Computed values

| crystal | space group | case | functional | remark | result |
|---|---|---|---|---|---|
| InBP$_2$ | Pmc2$_1$ | - | MS1 | - | heat of formation -0.1 eV atom⁻¹ |
| Fr2RuBr6 | Fm-3m | - | r2SCAN+rVV10 | - | energy above the convex hull 0.0 meV atom⁻¹; volumetric mass density 5.56 g/cc |
| Ca$_2$AlGeP | P2$_1$/m | for T = 600 K | DFT (r2SCAN) | - | κ$_L$ ∥ a (within one 100 nm grain) 0.75 W/(m·K); phonon thermal conductivity in the b direction inside one 100 nm grain 1.3 W/(m·K); lattice thermal conductivity along the c axis within a single 100 nm grain 0.78 W/(m·K) |
| ferrous thiocyanate | C2/m | - | r2SCAN+rVV10 | without LO-TO splitting | maximum zone-center phonon frequency (no LO-TO splitting) 2152 cm⁻¹ |
| Y$_6$CO$_2$N$_2$ | C2/m | - | DFT (r2SCAN) | - | heat of formation -2.0 eV atom⁻¹ |
| Zr$_3$Co$_8$Al | R3m | - | DFT (r2SCAN) | - | volumetric mass density 7.93 g/cc |
| MgFe$_2$O$_5$ | Cmcm | - | r2SCAN+U | - | energy above the convex hull 156 meV atom⁻¹; volumetric mass density 4.07 g/cc |
| NiFeTeO$_6$ | P4$_2$nm | - | hybrid DFT (HSE06) | - | calculated direct gap E$_g$^dir 1.50 eV; calculated SOC-corrected band gap 1.45 eV |
| SrAg3Ge | P4/nmm | - | DFT (r2SCAN) | metallic, and in good metals electrons carry most of the heat | bulk-to-shear modulus ratio 2.82; longitudinal acoustic velocity 3.58 km/s; shear wave velocity 1.76 km/s; average sound velocity 1.97 km/s; characteristic Debye temperature Θ 209 K; minimum lattice thermal conductivity κ$_{min}$ 0.50 W/(m·K) |
| MgZnSeS | R3m | - | DFT (r2SCAN) | - | elastic constant C$_{11}$ 103 GPa; elastic constant C$_{12}$ 46.0 GPa; elastic constant C$_{13}$ 37.9 GPa; elastic constant C$_{33}$ 108 GPa; elastic constant C$_{44}$ 19.4 GPa; elastic constant C$_{14}$ -9.0 GPa |
| Mg2FeRuO6 | R3 | - | r2SCAN+U and HSE06 | - | ω$_{LO}$,max 755 cm⁻¹ |
| V$_3$MnAl$_2$ | P4mm | - | DFT (r2SCAN) | - | interband contribution to ε$_2$ at 0.5 eV 13; interband contribution to ε$_2$ at 0.75 eV 16; interband contribution to ε$_2$ at 1 eV 19; interband contribution to ε$_2$ at 1.25 eV 20; interband contribution to ε$_2$ at 1.5 eV 30; interband contribution to ε$_2$ at 2 eV 25 |
| Ca3UN4 | I4/mmm | - | DFT (r2SCAN) | - | heat of formation -1.5 eV atom⁻¹ |
| Y4IrTe2S | P2/m | - | r2SCAN+rVV10 | - | unscreened Drude plasma energy 2.82 eV; lowest unscreened intraband plasma energy over electric-field directions 2.52 eV; lowest-energy plasmon 15.42 eV; solar absorptance α$_s$ (opaque) 62 %; T$_{vis}$ of a 10 nm film 51 %; hyperbolic bandwidth 0.00 eV |
| Y(HSO$_4$)$_3$·H$_2$O | P-1 | - | DFT (r2SCAN) | - | bulk-to-shear modulus ratio 1.30; longitudinal acoustic velocity 4.43 km/s; shear wave velocity 2.73 km/s; average sound velocity 3.01 km/s; characteristic Debye temperature Θ 400 K; minimum lattice thermal conductivity κ$_{min}$ 1.1 W/(m·K) |
| CuIn$_2$AsTe$_2$ | I-4m2 | negative charge carriers (e⁻) | r2SCAN + SOC | The undoped crystal's own electrons and holes change the coefficient by 10 μV/K or more up to 10¹⁸ per cm³ at 600 K and up to 10¹⁹ at 900 K, and the second set's often at heavier doping and lower temperature too. Those values hang on the gap, and on giving electrons and holes the same relaxation time. r2SCAN usually makes a gap too narrow. HSE06 gives these bands a gap of 0.44 eV | Seebeck coefficient at 300 K and a carrier concentration of 1e+19 cm⁻³ -45 uV/K |
| BiCoSe$_2$ | R-3m | - | DFT (r2SCAN) | - | real permittivity ε′ at 633 nm 2.4; imaginary part of the relative permittivity at 633 nm 18 |
| Be$_8$Cd$_8$Ge$_{16}$AsP$_{31}$ | P1 | (1 0 -1) slab | DFT (r2SCAN) | may be polar | specific surface energy 1.0 J m-2 |
| I-42d MgSiAs2(110) on I-42d ZnGeAs2(110), fit 2 | - | - | r2SCAN+rVV10 with dielectric-dependent hybrid r2SCAN band edges | this method missed its lab check | VBM of the film relative to the substrate -0.74 eV; CBM of the film relative to the substrate 0.26 eV |
| CaAg2In5 | Immm | - | DFT (r2SCAN) | - | volume 24 Å³ per atom |
| CaCuIn2 | Cmcm | (010) surface | DFT (r2SCAN) | - | work function Φ 3.0 eV |
| KPbRhBr6 | P-31c | - | r2SCAN+rVV10 | - | energy above the convex hull 77 meV atom⁻¹; cohesive energy 3.06 eV atom⁻¹; volumetric mass density 4.66 g/cc; E$_{form}$ (SOC) -0.943 eV atom⁻¹ |
| Pt$_5$AuZn$_6$ | Cmmm | - | DFT (r2SCAN) | - | Pt–Zn nearest-neighbor distance 2.65 Å; Au–Zn nearest-neighbor distance 2.72 Å |
| Mn$_3$Rh$_4$Sb | I4/mmm | - | r2SCAN + SOC | - | anisotropy constant K 0.16 MJ/m³; E$_{MAE}$ 0.040 meV per magnetic atom; anisotropy field 0.29 T; magnetic hardness parameter κ 0.32; theoretical maximum energy product 256 kJ/m³; spin magnetisation 1.40 T |